DFT results

Ag5SiS4 (space group #59) by r²SCAN → unscreened Drude plasma frequency ħω_p 2.09 eV, minimum principal-axis bare plasma energy ħω_p,min 1.11 eV, lowest plasmon energy ħω_pl 1.03 eV, onset of interband transitions 1.41 eV, energy width of the transparent range above the plasmon 0.38 eV, solar absorptance of an opaque sample 75 %